Computed values

With r2SCAN+U, we obtain for Bi12FeO20 (I222) a second-order elastic constant C44 of 17.9 GPa, a second-order elastic constant C55 of 20.4 GPa and a second-order elastic constant C66 of 26.8 GPa. With r2SCAN, we obtain for LaY2In (Immm, No. 71) a N_5d(E_F) of La in states/(eV·La atom) of 1.24, a N_4f(E_F) of La in states/(eV·La atom) of 0.12, a N_4d(E_F) of Y in states/(eV·Y atom) of 1.11, a N_5s(E_F) of In in states/(eV·In atom) of 0.011 and a N_5p(E_F) of In in states/(eV·In atom) of 0.50. With r2SCAN and r2SCAN+rVV10, we obtain for MgCdZn2Se4 (I-42m, No. 121) (remark: signs depend on the cell's orientation) a r63^ion of -0.44 pm/V and a r41^ion of -0.23 pm/V. Calculations on Zr8Co3Zn (C222, No. 21) with r2SCAN yield a saturation magnetization of 0.033 T and a spin polarization at the Fermi level of -10 %. With HSE06 + SOC, we obtain for BaYAuSe3 (Cmcm) an undoped thermopower S at 900 K with relaxation time inversely proportional to the DOS of 244 μV/K. With MS1, we obtain for CdZnSn (P6_3mc, No. 186) (remark: doubtful: it includes the strain energy of another functional's geometry) an E_f of 0.09 eV per atom. Calculations on a random substitutional alloy of SrZr0.75Ru0.25O3 (Pnma, No. 62) with r2SCAN yield a V/N of 13.4 Å^3/atom. Calculations on Sb-121 Mossbauer data on La6SbSe2S3 (C2/m, No. 12) with r2SCAN+rVV10 yield a δ_IS (Sb, rel. to InSb) of 1.15 mm/s, a quadrupole coupling eQV_zz at the Sb site of 0.52 mm/s, a principal component of the electric field gradient at the antimony site of -1.18 ×10²¹ V/m² and an EFG asymmetry parameter η at the Sb site of 0.84. Calculations on VCrPt2 (Cmmm) with r2SCAN yield a V/N of 14.3 Å^3/atom. With r2SCAN, we obtain for Sr2MgIr4Ga3 (P-4m2, No. 115) a density of states at the Fermi energy of 0.29 per eV per atom. With r2SCAN, we obtain for GaAlN2 (P3m1) (at 600 K) a median free path of the heat carriers of 150 nm, a median speed of heat-carrying phonons of 4.7 km/s and a median relaxation time of heat-carrying phonons of 31 ps. With r2SCAN, we obtain for LaYNi4Ga2 (P-6m2, No. 187) a V/N of 17.3 Å^3/atom.